First-principles data

With r²SCAN, we obtain for InPbRh3S2 in #166 a reflectance dip wavelength of 450 nm and a reflectance at the dip minimum of 37 %. Calculations on La5P6Sr in #12 with r2SCAN+rVV10 yield a reflectance dip wavelength of 410 nm and a reflectance at the dip minimum of 26 %. With r²SCAN, we obtain for Al4Ca2Ga3Pd in #115 a reflectance dip wavelength of 650 nm and a reflectance at the dip minimum of 48 %. With r²SCAN, we obtain for BaPtZn in #62 a reflectance dip wavelength of 490 nm and a reflectance at the dip minimum of 39 %.